Computed values

r2SCAN + spin-orbit coupling predicts that orthorhombic Cs2KInAs2 (space group Ibam, #72) has a spin-splitting energy ΔE (VB) of 0.00 meV, a valence-band spin-splitting constant of 0.00 eV Å, a spin-splitting energy ΔE (CB) of 0.00 meV and a conduction-band spin-splitting coefficient α of 0.00 eV Å.

DD-r2SCANH gives monoclinic YInAl2N4 (space group C2/m, #12) a calculated lowest direct bandgap of 3.287 eV.

r²SCAN gives triclinic Tl2Mg7Zn15Te24 (001) (space group P1, #1) a γ_surf of 0.3 J m⁻².

r2SCAN+rVV10 predicts that LaAuSb (space group P63/mmc) has a shear elastic modulus of 38.8 GPa, an elastic modulus (E) of 99.0 GPa, a Poisson ratio (ν) of 0.28, a calculated density of 9.50 g/cm³, a bulk modulus B of 72.3 GPa and an elastic anisotropy index Aᵁ of 0.28.

r²SCAN predicts that orthorhombic LaRhSi (space group Pnma, #62) has a reflectance at 450 nm of 51 %, a reflectance at 550 nm of 50 %, a reflectance at 633 nm of 44 % and a reflectance at 650 nm of 44 %.

r2SCAN+U gives Na2ZnCoF6 (space group P21/c) a nearest-neighbour Zn–F distance of 2.02 Å, a nearest-neighbour Co–F distance of 2.04 Å and a nearest-neighbour Na–F distance of 2.27 Å.

r2SCAN+rVV10 predicts that orthorhombic AsOF (space group Pna21, #33) has a shear elastic modulus of 8.3 GPa, an elastic modulus (E) of 20.4 GPa, a Poisson ratio (ν) of 0.22, a calculated density of 3.75 g/cm³, a bulk modulus B of 11.4 GPa and an elastic anisotropy index Aᵁ of 1.8.

r²SCAN predicts that cubic TiCoCuIn (space group F-43m, #216) has an In 5s orbital occupancy per atom of 1.2, an In 5s-band center vs. EF (occupied states) of -7.00 eV, an In 5p orbital occupancy per atom of 2.9 and an In 5p-band center vs. EF (occupied states) of -3.46 eV.

r²SCAN predicts that Sr2GdNbO6 (space group P21/c) has a K/μ of 1.98, a P-wave velocity VP of 6.32 km s⁻¹, a transverse sound velocity of 3.47 km s⁻¹, an average acoustic velocity of 3.87 km s⁻¹, a T_Debye of 474 K and a minimum phonon thermal conductivity of 1.2 W/mK.

r2SCAN+rVV10 predicts that Li2PaSe3 (space group Immm) has an energy above the convex hull of 0.0 meV per atom, a cohesive energy Ec of 4.57 eV per atom, a calculated density of 5.83 g/cm³ and a DFT+SOC formation energy of -1.535 eV per atom.

r²SCAN gives rhombohedral Sc4RhPdGa2 (space group R-3m, #166) a PDOS(EF) of scandium 3d orbitals per eV per atom of Sc of 0.53, a PDOS(EF) of rhodium 4d orbitals per eV per atom of Rh of 0.57, a PDOS(EF) of palladium 4d orbitals per eV per atom of Pd of 0.28, a PDOS(EF) of gallium 4s orbitals per eV per atom of Ga of 0.034 and a PDOS(EF) of gallium 4p orbitals per eV per atom of Ga of 0.44.

r²SCAN gives Sc2Rh2O7 (space group Fd-3m) a reflectance at 450 nm of 25 %, a reflectance at 550 nm of 21 %, a reflectance at 633 nm of 18 % and a reflectance at 650 nm of 18 %.

GGA-PBEsol predicts that pseudocubic Si3P4 (space group P-43m) has a lowest optical-branch frequency at the BZ center (negative for an imaginary mode) of 142.5 cm⁻¹.

r2SCAN+rVV10 predicts that tetragonal Ba2Sb2Te (space group I4/mmm, #139) has a Re εr at 633 nm wavelength of 0.95 and an absorptive part ε2 of the complex permittivity for 633 nm light of 2.4.

GGA-PBEsol gives a (100) film of Ti2Pd2In (about 11 Å thick (on the ordered crystal's own axes), with Cu for the outermost Pd) (remark: doubtful: the cells may be in different spin or electronic states, so their differences needn't come from the stated change) a vacuum work function of 3.9 eV.

GGA-PBEsol predicts that hexagonal magnesium nitride (Mg3N2) (space group P63/mmc, #194) (under biaxial strain of +1% in the (0001) plane) has a lowest optical-branch frequency at the BZ center (negative for an imaginary mode) of 139.1 cm⁻¹, an orientation-averaged phonon thermal conductivity at 300 K of 9.341 W/mK, a κL (⊥ c, 300 K) of 7.690 W/mK and an isotropic average of the lattice thermal conductivity tensor at 300 K in the absence of isotopic disorder of 9.496 W/mK.

r2SCAN+rVV10 predicts that UHBr6 (space group P-1) has a largest local spin moment inside an integration sphere of 1.19 μ_B.

HSE06 + spin-orbit coupling predicts that n-type carriers in 4H-zinc(II) selenide (space group P63mc, #186) has a thermopower at 300 K for a doping level of 1e+18 cm⁻³ of -241 μV/K, a thermopower at 300 K for a doping level of 1e+19 cm⁻³ of -86 μV/K and a thermopower at 300 K for a doping level of 1e+20 cm⁻³ of -22 μV/K.

r²SCAN predicts that neutral interstitial sulfur in monoclinic In5Te2SeS2 (space group C2/m, #12) (30-site supercell) has a DOS near EF (about ±0.4 eV) of 0.317 states/eV per atom.

r²SCAN predicts that Cs2Ti6O13 (space group C2/m) has an effective mass of electrons along the crystallographic b axis of 2.0 m_0, an electron effective mass me* at 7° from c of 7.8 m_0 and a CB effective mass me* at 7° from the a* direction of 11 m_0.

r²SCAN gives tetragonal YIr2GeP (space group I4mm, #107) a phonon-limited in-plane resistivity ρab at 300 K of 38.46 μΩ-cm, a phonon resistivity ρph parallel to c at T = 300 K of 15.16 μΩ-cm, an electron-phonon interaction constant lambda of 0.438 and a mean free path of electrons at 300 K of 7.699 nm.

HSE predicts that monoclinic lithium hydrogen selenide (LiHSe) (space group Cc, #9) (uniaxial ε_[001] = +1.6%, ε⊥ = 0) has an average nearest-neighbor distance ⟨dNN⟩ of 1.854 Å, a minimum first-shell distance around H of 1.468 Å and a maximum first-shell bond length around hydrogen of 1.468 Å.

r2SCAN+rVV10 predicts that trigonal Ba2LaS3 (space group P-3m1, #164) has a nearest-neighbour La–S distance of 2.97 Å and a nearest-neighbour Ba–S distance of 3.13 Å.

r²SCAN predicts that rhombohedral Sc2AsTe (space group R-3m, #166) has an As NQCC (absolute value) of 2.11 MHz, a highest As NQR frequency of 1.05 MHz, a principal EFG component Vzz at the Te site of 4.07 ×10²¹ V/m² and an EFG asymmetry parameter η at the Te site of 0.00.